{"formula": "monoclinic Ga5Al7", "sg": "C2/m, #12", "xc": "OFR2", "remark": "doubtful: it includes the strain energy of another functional's geometry", "ΔE_f [eV/atom]": 0.08}